Computed values

We ran DFT (PBEsol) on Cu2RbCs3P2 in Pm, monoclinic and found that its lowest zone-centre optic mode frequency (negative when imaginary) is 38.11 cm-1. We ran LDA+SOC on LaOBr in P4/nmm, tetragonal (pressurized to 0.5 GPa) and found that its lowest zone-centre optic mode frequency (negative when imaginary) is 101.3 cm-1. When PbSnCd2Ge2P2As2 in P1, triclinic (+1.6% biaxial (100) strain at constant perpendicular cell length) is calculated with DFT (PBEsol), the lowest zone-centre optic mode frequency (negative when imaginary) is 32.86 cm-1. When SnBr3 in C2/m is calculated with HSE06+D3, the lowest zone-centre optic mode frequency (negative when imaginary) is 12.70 cm-1.